brannerite-type CdV2O6 (C2/m, #12), point defect Li(Cd) / HSE06 / transition level above valence band (+1/-1): 1.04 eV / transition level below conduction band (+1/-1): 2.64 eV
Ti3FeAl3Ge2 (P-62m) / r2SCAN / nearest neighbours (Fe–Al): 2.44 Å / nearest neighbours (Ti–Fe): 2.51 Å / nearest neighbours (Al–Ge): 2.52 Å
tetragonal V2Ru3Zn (P4/mmm, #123) / r2SCAN / permittivity at 633 nm (ε1): 18 / permittivity at 633 nm (ε2): 56
orthorhombic Al4NP2Sb (Amm2, #38), +3% shear strain between [010] and [001] / HSE06 / density of states within about 0.2 eV of the Fermi level: 0.076 states/eV per atom
orthorhombic La5Sn4 (Cmce, #64) / r2SCAN / bulk modulus: 52 GPa
trigonal V2C (P-3m1, #164) / r2SCAN / plasma energy: 2.7 eV / root mean square Fermi speed: 0.31 ×10⁶ m/s / coupling weighted logarithmic mean phonon energy: 26 meV / coupling weighted root mean square phonon energy: 38 meV / lambda times mean square phonon energy: 250 meV² / phonon energy below which half of lambda lies: 29 meV
tetragonal Ba2ScHO3 (P4/nmm, #129) / HSE06 / theoretical band gap: 4.9 eV
P4O6S4 (I-4c2) / r2SCAN+D4 / shear modulus: 6 GPa / Young's modulus: 15 GPa
rhombohedral LiFe2IO6 (R3, #146) / PBEsol (remark: without LO-TO splitting) / highest zone-center phonon frequency: 604 cm⁻¹
LiRhSe2 (P-3m1) / r2SCAN shifted to the HSE06 gap / theoretical onset above band gap: 0.25 eV / onset of direct absorption at 10 per μm: 1.77 eV / direct absorption at 589 nm: 38 per μm / efficiency of an ideal solar cell 0.5 μm thick by direct absorption: 24.8 %
tetragonal BaCu5GaP2 (P4/mmm, #123) / r2SCAN / states at the Fermi level per eV per atom of its element (Ba 5d): 0.27 / states at the Fermi level per eV per atom of its element (Cu 3d): 0.10 / states at the Fermi level per eV per atom of its element (Ga 4s): 0.059 / states at the Fermi level per eV per atom of its element (Ga 4p): 0.59 / states at the Fermi level per eV per atom of its element (P 3p): 0.27
CrSnO(BO3) (Pnma) / r2SCAN+U / bulk over shear modulus: 1.59 / longitudinal sound speed: 6.05 km/s / transverse sound speed: 3.54 km/s / mean sound speed: 3.93 km/s / Debye temperature: 511 K / minimum lattice thermal conductivity: 1.4 W/(m K)
Mg3Te2Se (Cc) / r2SCAN and r2SCAN+rVV10 (remark: signs depend on the cell's orientation) / Pockels coefficient (r33): 0.99 pm/V / Pockels coefficient (r11): -0.66 pm/V / Pockels coefficient (r62): 0.64 pm/V / Pockels coefficient (r21): 0.64 pm/V / Pockels coefficient (r42): -0.47 pm/V / Pockels coefficient (r51): -0.46 pm/V
tetragonal Sr4GeTe5 (I4/mmm, #139) / r2SCAN (remark: without LO-TO splitting) / highest zone-center phonon frequency: 155 cm⁻¹
monoclinic Sr6ZnRu2O12 (C2/m, #12) / r2SCAN / electron density of states mass: 20 m_e / effective density of conduction states at 300 K: 2.2e+21 per cm³ / distance to the next conduction band of its spin: 0.01 eV / hole mass: 3.5 m_e / hole density of states mass: 3.9 m_e / effective density of valence states at 300 K: 1.9e+20 per cm³
Sr2Cu2In3 (C2/m) / r2SCAN / interband ε2 (3 eV): 10 / interband ε2 (5 eV): 4.3